Compound & Symmetry & Functional & Remark & Result \\
\hline
CsTcF5 & Imma & HSE06 hybrid DFT & - & theoretical band-gap energy 3.5 eV \\
Y4Ti3SnO14 & R-3m & r2SCAN meta-GGA & has imaginary modes & optical dielectric constant 4.96; refractive index n 2.23; refractive index anisotropy (Δn) 0.068; R (below Eg) 0.145; electronic part of the polarisability (αel) 35.8 Å³ per formula unit; highest polar LO phonon frequency 732 cm⁻¹ \\
Cs2Ag2MgBr6 & R-3m & r2SCAN+rVV10 shifted to the HSE06 gap & - & lowest photon energy with direct absorption coefficient α_dir ≥ 1 μm⁻¹ 3.25 eV; theoretical offset of the absorption onset above the band gap 0.07 eV; lowest photon energy with direct absorption coefficient α_dir ≥ 10 μm⁻¹ 4.64 eV; 589 nm absorption coefficient due to k-conserving transitions 0.00 per μm; limiting efficiency of a 0.5-micrometre-thick solar cell based on the direct absorption spectrum 2.5 % \\
ordered Hf0.25Zr0.75S2 & R-3m & r2SCAN+rVV10 and r2SCAN & - & αe 1.34; electron polaron binding energy Ep 51 meV; conduction-band polaron mass 0.68 m₀; valence-band Fröhlich constant 1.78; stabilisation energy of the hole polaron 71 meV; hole-polaron mass m_pol 1.4 m₀ \\